First-principles data

Q: What does r2SCAN meta-GGA give for La3CuO2S3 in Pnma, No. 62?
A: The electron Frohlich coupling is 2.24, the electron polaron binding is 94 meV, the electron polaron mass is 2.1 m_e, the hole Frohlich coupling is 1.86, the hole polaron binding is 77 meV and the hole polaron mass is 1.2 m_e.

Task: estimate the r²SCAN+rVV10 and r²SCAN result for Pb9TiO11 in P4, No. 75.
Answer: electron Frohlich coupling 1.27, electron polaron binding 67 meV, electron polaron mass 0.61 m_e, hole Frohlich coupling 2.50, hole polaron binding 134 meV and hole polaron mass 3.0 m_e

Q: What does r²SCAN+rVV10 and r²SCAN give for CaSb2Te4 in R-3m?
A: The electron Frohlich coupling is 0.454, the electron polaron binding is 7.8 meV, the electron polaron mass is 0.18 m_e, the hole Frohlich coupling is 0.585, the hole polaron binding is 10 meV and the hole polaron mass is 0.32 m_e.

Task: estimate the r2SCAN meta-GGA result for YN in P63/mmc.
Answer: electron Frohlich coupling 1.11, electron polaron binding 70 meV, electron polaron mass 0.47 m_e, hole Frohlich coupling 1.22, hole polaron binding 78 meV and hole polaron mass 0.55 m_e